Computed values

We ran PBEsol on zincblende HgTe (remark: doubtful) and found that its unit cell volume is 276.8 Å³ and its number of atoms in the cell is 8.